Calculated properties

| Compound | Symmetry | Theory | Result |
|---|---|---|---|
| Sr2BiScO6 | P21/c | DFT-r2SCAN | modulus of rigidity (G) 77.6 GPa; modulus of elasticity in tension 197 GPa; Poisson's coefficient ν 0.27; density 6.31 g cm⁻³; bulk modulus 141 GPa; universal anisotropy 0.04 |
| Ca3PdZn2 | Pnma | DFT-r2SCAN | modulus of rigidity (G) 16 GPa; modulus of elasticity in tension 41 GPa |
| MgZrCu2 | Fm-3m | DFT-r2SCAN | modulus of rigidity (G) 53.5 GPa; modulus of elasticity in tension 138 GPa; Poisson's coefficient ν 0.29; density 6.30 g cm⁻³; bulk modulus 110 GPa; universal anisotropy 0.44 |
| InZrSe3 | P-3m1 | r2SCAN+rVV10 | modulus of rigidity (G) 20 GPa; modulus of elasticity in tension 49 GPa |